DFT results

When Mo3Pt (space group P21/m) is calculated with DFT-r2SCAN, the unit cell volume is 123.9 Å³ and the number of atoms in the cell is 8. We ran MACE-MPA-0 (machine-learned potential) on PdInAu2Sn2 (space group R3m) and found that its unit cell volume (hexagonal axes) is 424.0 Å³ and its number of formula units Z is 3. When Sn3C2Ge (space group P3m1) is calculated with PET-MAD-S 1.6 (machine-learned potential), the volume of the unit cell is 235.0 Å³ and the number of formula units Z is 2. When Ni7Pd2 (space group P-62m) is calculated with DFT-PBEsol, the unit cell volume is 104.7 Å³ and the number of formula units Z is 1. We ran DFT-r2SCAN on CsRh2As2 (space group I4/mmm) and found that its unit cell volume is 240.1 Å³ and its number of atoms in the cell is 10. When C18H22As2O4 (space group P-1) is calculated with HSE06+D3, the unit cell volume (Z = 1) is 470.9 Å³. When PtTe2 (space group P-3m1) is calculated with vdW-DF-cx, the cell volume is 73.44 Å³, the number of atoms in the cell is 3 and the volume per atom is 24.48 Å³. When Ti2Cu3Al (space group Cmmm) is calculated with DFT-PBEsol, the cell volume is 163.3 Å³ and the number of atoms in the cell is 12. We ran DFT-r2SCAN on Al2GeSiO7 (space group Cm) and found that its volume of the conventional unit cell (22 atoms) is 229.4 Å³. When NiCu (space group P4/nmm) is calculated with PET-OMat-S (machine-learned potential), the unit cell volume (Z = 2) is 44.87 Å³. When RhH2 (space group P63mc) is calculated with DFT-r2SCAN, the conventional cell volume is 41.40 Å³ and the number of atoms in the cell is 6. We ran DFT-PBEsol on AgCu2I3 (space group I-4m2) and found that its conventional cell volume is 339.9 Å³ and its number of formula units Z is 2.